Simulation summary

r²SCAN run on tetragonal DyAgSb2 in P4/nmm finished: second-order elastic constant C11 = 122 GPa, second-order elastic constant C12 = 66.2 GPa, second-order elastic constant C13 = 51.6 GPa, second-order elastic constant C33 = 82.7 GPa, second-order elastic constant C44 = 34.1 GPa, second-order elastic constant C66 = 50.6 GPa
PET-MAD-S 1.6 (machine-learned potential) run on Bi2YS4I in C2/m (remark: doubtful: it relaxed to a cell whose proportions differ from the given one's by over 8%) finished: softest optical mode frequency at q = 0 (negative if unstable) = 36.15 cm-1
r²SCAN run on Ag5Au2In5(SO4)12 in P2/m, (110) surface (remark: perhaps lowered by a distortion) finished: specific surface energy = 0.64 J m⁻²
MACE-MPA-0 (machine-learned potential) run on tetragonal ScFe2Ga4 in I4/mmm finished: Voigt–Reuss–Hill shear modulus = 58.09 GPa, E_VRH = 147.2 GPa, C11 = 174.8 GPa, C12 = 76.41 GPa, C13 = 54.10 GPa, C33 = 230.2 GPa
r²SCAN run on trigonal IrZn4C3 in P-3 finished: formation energy from the elements = -0.08 eV atom⁻¹
r2SCAN+U run on trigonal MnPdIrO6 in P-31c finished: Js = 0.24 T, spin polarization at the Fermi level = 100 %
r2SCAN with HSE06 band edges run on γ-Ca2SiO4, Si(i) center, in the growth limit that most favours this defect (remark: further charges may be stable) finished: formation energy (charge +4, Fermi level at VBM) = -8.65 eV, formation energy (charge +3, Fermi level at VBM) = -5.50 eV, formation energy (charge +2, Fermi level at VBM) = -3.00 eV, formation energy (charge +1, Fermi level at VBM) = 0.46 eV, formation energy (charge 0, Fermi level at VBM) = 5.16 eV
r2SCAN+U run on monoclinic Ba2NpO2(PO4)2 in C2/m finished: magnetic moment = 0.07 μ_B/atom
r²SCAN run on amorphous silicon magnesium oxynitride (Mg/(Si+Mg) = 0.18, N/(N+O) = 0.38) (remark: a learned potential made the glass) finished: formation energy = -2.106 eV atom⁻¹
r2SCAN shifted to the HSE06 gap run on α-LiGaSiO4 finished: threshold energy for direct absorption of 1 per micrometer = 6.65 eV, theoretical absorption edge offset above Eg = 0.51 eV, threshold energy for direct absorption of 10 per micrometer = 7.33 eV, direct contribution to the absorption coefficient at 589 nm = 0.00 per μm, maximum theoretical PV efficiency for a 0.5-micrometer-thick absorber (direct absorption only) = 0.0 %
r²SCAN run on tetragonal BaSrZnN2 in I4mm finished: dν/dP of the highest-wavenumber mode = 7.1 cm-1/GPa, −∂ln ν/∂ln V for the topmost phonon mode = 0.66, minimum of −∂ln ωi/∂ln V over modes with ωi ≥ 50 cm-1 = -0.4, bulk modulus (K) = 62 GPa
r2SCAN+rVV10 run on Sr3Al2Sb4 in C2/c finished: second-order elastic constant C46 = -0.5 GPa